First-principles data

Within r2SCAN, Al4PAs3 (P-4m2) is found to have a hole effective mass (harmonic mean over directions) of 0.290 m_0, a VRH shear modulus G of 46.86 GPa, a Young's modulus (Voigt–Reuss–Hill average) of 117.6 GPa, a single-crystal elastic constant C11 of 151.7 GPa and a single-crystal elastic constant C12 of 29.92 GPa.